| Formula | Space group | Theory | Depth of the self-trapped electron's level [eV] | Electron self-trapping energy [eV] |
|---|---|---|---|---|
| LuTaO4 | No. 13 | r2SCAN | 1.41 | 0.56 |
| β-Li3TaO4 | No. 15 | r2SCAN | 2.45 | 1.01 |
| Ag2Zr(SeO3)2F2 | No. 64 | r2SCAN | 1.86 | 0.16 |